Compound; Symmetry; Method; Remark; Result
calcium cobalt niobium oxide (Ca3CoNb2O9); No. 164; HSE; another spin order may be lower; total magnetic moment 3.0 μB/formula unit
rhombohedral thulium carbodiimide; -; r2SCAN+rVV10; 4f moments left out; magnetic moment 0.00 μB/formula unit
Cs16Li16Co7BO32; No. 1; r2SCAN+U; the magnetic order is undecided; net magnetic moment 4.00 μB/formula unit
platinum germanide (PtGe3); No. 12; r²SCAN; -; net magnetic moment 0.00 μB/formula unit
BaCu2Al3; Cmcm; r²SCAN; -; total spin moment per formula unit 0.00 μB
intermetallic MoZn3Ga3; No. 146; r²SCAN; the magnetic order is undecided; total spin moment per formula unit 0.09 μB
yttrium palladium aluminum germanide (YPdAl4Ge2); No. 166; r²SCAN; -; net moment 0.00 μB/formula unit
Na4AcO4; C2/m; r²SCAN; -; magnetic moment 1.00 μB/formula unit
intermetallic TiCrIrZn; No. 216; HSE; another spin order may be lower; net magnetic moment 3.0 μB/formula unit
intermetallic Zr2Ti3GaSn3; No. 193; r²SCAN; -; total spin moment 0.00 μB/formula unit
cobalt rhodium antimonide (Co2RhSb3); No. 194; GGA-PBEsol; -; magnetic moment 0.00 μB per formula unit
BeCdSn2P4; I-4; r2SCAN+rVV10; -; net magnetisation per formula unit 0.00 μB
intermetallic TiCo4Au; No. 216; DFT-LDA; -; total spin moment 4.42 μB per formula unit
Sn2SbVO6; No. 25; GGA-PBE; another spin order may be lower; net magnetisation per formula unit 0.74 μB
manganese beryllium silicide (Mn2Be6Si); No. 164; r²SCAN; -; magnetic moment 0.00 μB/formula unit
Zn2CrP2O9; No. 5; PBE+U; another spin order may be lower; net magnetisation per formula unit 2.00 μB
gallium fluoride (GaF3); No. 167; GGA-PBE; -; magnetic moment per formula unit 0.00 μB
zirconium indium carbide (Zr3In2C2); No. 164; r²SCAN; -; total spin moment per formula unit 0.00 μB
W3B2; Cmmm; GGA-PBEsol; -; net moment 0.00 μB/formula unit
Be2SnSiAs4; No. 7; r2SCAN+rVV10; -; magnetic moment 0.00 μB/formula unit
dysprosium nickel germanide (Dy3NiGe2); No. 62; r²SCAN; "4f moments left out; the magnetic order is undecided"; M_tot 0.85 μB per formula unit
potassium sodium hydride (K3NaH4); No. 221; r²SCAN; -; M_tot 0.00 μB per formula unit
W2VS5Te; No. 8; MS1; another spin order may be lower; total spin moment 0.82 μB/formula unit
KBa3Ge4; P2/m; r²SCAN; -; magnetic moment 0.00 μB per formula unit